Computed values

KPt₄As₂ (potassium platinum arsenide) [Amm2] by r²SCAN => unit-cell volume (14 atoms) 313.7 Å³
Bi1 Na1 Se1 Te1 [P3m1] by PET-OMAD-S+D3(BJ) (machine-learned potential) => unit-cell volume (4 atoms) 133.1 Å³, volume per atom 33.28 Å³
intermetallic Fe₃CoPd₂Ni₆ [P4mm] by r²SCAN => unit-cell volume 140.4 Å³, number of atoms in the cell 12, volume per atom 11.70 Å³
Li₂Ti₆H₇ (lithium titanium hydride) [Fm3̄m] by r²SCAN => unit-cell volume 552.0 Å³, number of atoms in the cell 60